## Te<sub>59</sub>Sb<sub>17</sub>Ge<sub>13</sub>Se<sub>11</sub> glass
r²SCAN+rVV10 results
remark: a learned potential made the glass; this method failed its lab check; its conductivities tend to be low
Allen-Feldman thermal conductivity at 300 K: 0.147 W/mK
heat diffusivity at 300 K: 0.124 mm²/s

## MgO-Al<sub>2</sub>O<sub>3</sub>-SiO<sub>2</sub> glass (molar ratio 62.5:25:12.5)
r²SCAN+rVV10 results
remark: a learned potential made the glass; this method failed its lab check; its conductivities tend to be low
Allen-Feldman thermal conductivity at 300 K: 1.42 W/mK
heat diffusivity at 300 K: 0.572 mm²/s